First-principles data

compound & symmetry & method & result \\
\hline
ZrScMg & P3m1 & PET-MAD-S 1.6 (machine-learned potential) & cell volume V (3 atoms) 71.53 Å³ \\
Sn$_{2}$Zn$_{2}$As$_{3}$Sb & C2 & HSE06 & cell volume 430.6 Å³; number of formula units Z 2 \\
RuIn$_{2}$O$_{5}$ & C2/m & r2SCAN & cell volume (64 atoms) 782.1 Å³ \\
SnCu$_{2}$Tl$_{2}$S$_{4}$ & Ibam & PBE0 & cell volume V (Z = 4) 842.0 Å³; volume per atom 23.39 Å³ \\
CuRh$_{2}$Ge & Fm-3m & rSCAN & cell volume 209.2 Å³; number of formula units Z 4 \\
PtFeMn & P3m1 & SevenNet-0 (machine-learned potential) & cell volume V 37.90 Å³; number of formula units Z 1 \\
MoTi$_{2}$S$_{5}$Se & Cm & rVV10 & unit-cell volume (18 atoms) 351.6 Å³ \\
Ru$_{2}$CoO$_{4}$ & Fd-3m & r2SCAN+U & unit cell volume (56 atoms) 618.2 Å³; volume per atom 11.04 Å³ \\
ZnNiC$_{4}$N$_{4}$ & I-4m2 & PBE & unit cell volume 471.6 Å³; number of atoms in the cell 20 \\
defect chalcopyrite In$_{2}$CdTe$_{4}$ & I-4 & PET-OMAD-S (machine-learned potential) & unit cell volume 481.6 Å³; number of formula units Z 2 \\
AgCs$_{3}$Cl$_{4}$ & I-43m & r2SCAN & cell volume V (Z = 2) 549.6 Å³; volume per atom 34.35 Å³ \\
CuPt-ordered InGaP2 & R3m & MACE-MPA-0 (machine-learned potential) & unit-cell volume (hexagonal axes, 12 atoms) 286.6 Å³ \\
FePd3Ni4 & I4/mmm & r2SCAN & unit-cell volume (16 atoms) 199.9 Å³ \\
Ga2Al2SbAs3 & R3m & PET-MAD-S 1.6 (machine-learned potential) & cell volume V (hexagonal axes) 1171 Å³; number of formula units Z 6 \\
CuCo$_{3}$Nb$_{2}$ & R-3m & HSE06 & cell volume V (hexagonal axes) 227.1 Å³; number of formula units Z 3 \\
AuKRbAs & P2$_{1}$/m & r2SCAN & cell volume V (8 atoms) 249.9 Å³ \\